Simulation summary

K2Np2HfSe6 [C2/m, no. 12]
functional: r²SCAN+rVV10
net magnetic moment μ: 0.73 μ_B/atom

V2Cr4Zn3C3 [C2/c, no. 15]
functional: r²SCAN
net magnetic moment μ: 0.00 μ_B/atom

La2MnO2Se2 [Cmc21, no. 36]
functional: r²SCAN
net magnetic moment μ: 0.00 μ_B/atom

FeNi5As [P4/mmm, no. 123]
functional: r²SCAN
net magnetic moment μ: 0.00 μ_B/atom

La2Au3Sb [Pmm2, no. 25]
functional: r²SCAN+rVV10
net magnetic moment μ: 0.00 μ_B/atom

Ba2CuFe2F14 [C2/c, no. 15]
functional: r²SCAN+U
net magnetic moment μ: 0.37 μ_B/atom

FeRh2In [P4/mmm, no. 123], spins parallel
functional: MS0
net magnetic moment μ: 1.05 μ_B/atom

Zr2Fe2GeSb [I-42d], spins alternating (001) planes
functional: DFT-LDA
net magnetic moment μ: 0.00 μ_B/atom

Pb3Bi [Pm-3m, no. 221]
functional: r²SCAN+rVV10
net magnetic moment μ: 0.00 μ_B/atom

SrIrFeB2 [I-4m2]
functional: DFT-LDA
net magnetic moment μ: 0.07 μ_B/atom

RbCa2NpBr8 [P2/m, no. 10]
functional: r²SCAN+U
net magnetic moment μ: 0.33 μ_B/atom

Ni2GaAlS5 [C2/m, no. 12]
functional: r²SCAN+rVV10
net magnetic moment μ: 0.00 μ_B/atom

marshite (CuI)
functional: HSE06+D3
net magnetic moment μ: 0.00 μ_B/atom

Ti3SnC2 MAX phase
functional: r²SCAN
net magnetic moment μ: 0.00 μ_B/atom

P4Se3 [R3m, no. 160]
functional: r²SCAN
net magnetic moment μ: 0.00 μ_B/atom

BaB4 [I4/mmm]
functional: r²SCAN+rVV10
net magnetic moment μ: 0.00 μ_B/atom